DFT results

Formula & Space group & Case & Method & Result \\
\hline
AuSi3C4As & P3m1 & - & r2SCAN & modulus of rigidity 122 GPa; E-modulus 301 GPa \\
Y$_4$ScN$_4$F$_2$ & P-3m1 & - & r2SCAN+rVV10 & net magnetization 0.0 μB per atom \\
AgPtPS2 & Cmc21 & - & r2SCAN & Ag 4d orbital occupancy per atom 9.8; occupied Ag 4d band centre relative to the VBM -3.87 eV; Pt 5d orbital occupancy per atom 8.5; occupied Pt 5d band centre relative to the VBM -4.83 eV; P 3p orbital occupancy per atom 3.2; occupied P 3p band centre relative to the VBM -5.21 eV \\
BiScO$_3$ & R3c & (10-10) surface & r2SCAN & E$_{surf}$ 1.0 J/m2 \\